First-principles data

Crystal & Symmetry & Theory & Result \\
\hline
Cu$_2$K$_2$Te$_5$ & Cmcm, orthorhombic & r²SCAN & conventional cell volume (36 atoms) 1077 Å³ \\
CuSb$_2$U & P4/nmm, tetragonal & MACE-MPA-0 (machine-learned potential) & conventional cell volume 180.7 Å³; number of formula units Z 2; volume per atom 22.59 Å³ \\
AgCd$_2$GaS$_2$Se$_2$ & Fmm2, orthorhombic & r²SCAN & conventional cell volume 802.1 Å³; number of formula units Z 4 \\
Bi3Ga5O12 & P1 & r²SCAN & conventional cell volume (Z = 3) 787.8 Å³; volume per atom 13.13 Å³ \\
Pb3WO6 & Fm-3m & r²SCAN & conventional cell volume 637.6 Å³; number of formula units Z 4 \\
Ag3BiTe4 & P-1 & r2SCANh & conventional cell volume 225.0 Å³; number of atoms in the cell 8 \\
BaTi2O5 & C2 & r²SCAN & conventional cell volume 612.5 Å³; number of atoms in the cell 48 \\
GaAlSb2 & R3m & PET-OMat-S (machine-learned potential) & conventional cell volume (hexagonal axes) 361.6 Å³; number of formula units Z 3 \\
Ba$_2$NbO$_6$Sc & P4/mmm, tetragonal & GGA-PBEsol & conventional cell volume (Z = 1) 139.0 Å³ \\
CTi & P6$_3$mc, hexagonal & RPBE & conventional cell volume 97.88 Å³; number of formula units Z 4 \\
RbBaP & P-421m & r2SCAN+rVV10 & conventional cell volume (12 atoms) 492.1 Å³ \\
Ag$_2$F$_2$SeSr$_2$Te & P4mm, tetragonal & GGA-PBEsol & conventional cell volume (Z = 1) 164.9 Å³; volume per atom 20.61 Å³ \\
B$_{16}$CaMg$_3$ & Pm, monoclinic & r²SCAN & conventional cell volume 182.3 Å³; number of formula units Z 1; volume per atom 9.117 Å³ \\
MnPtSb & F$\bar{4}$3m, cubic & GGA-PBE & conventional cell volume (Z = 4) 244.2 Å³ \\
θ-CuAl2 & I4/mcm & r²SCAN & conventional cell volume (Z = 4) 172.8 Å³ \\
F$_3$RbSn & R3m, rhombohedral & r²SCAN & conventional cell volume (hexagonal axes) 389.7 Å³; number of atoms in the cell 15 \\
HfInPt & F$\bar{4}$3m, cubic & r²SCAN & conventional cell volume 258.5 Å³; number of atoms in the cell 12 \\
Co$_4$FeNi$_3$ & P3m1, trigonal & PET-OMat-S (machine-learned potential) & conventional cell volume (8 atoms) 86.36 Å³ \\
ZrHfGaC & P3m1 & GGA-PBEsol & conventional cell volume (16 atoms) 260.1 Å³ \\
AlCTaW & R3m, rhombohedral & PW91 & conventional cell volume (hexagonal axes, Z = 3) 172.0 Å³ \\
AgBaCl$_6$ & C2/m, monoclinic & PET-MAD-S 1.6 (machine-learned potential) & conventional cell volume (16 atoms) 420.2 Å³; volume per atom 26.26 Å³ \\
YMoN3 & Pmc21 & GGA-PBEsol & conventional cell volume (10 atoms) 126.6 Å³ \\
tetragonal ClLaO & P4/nmm, tetragonal & r²SCAN & conventional cell volume 117.8 Å³; number of atoms in the cell 6 \\
CoNi$_4$Pt$_2$ & R3m, rhombohedral & SevenNet-l3i5 (machine-learned potential) & conventional cell volume (hexagonal axes, Z = 3) 263.6 Å³ \\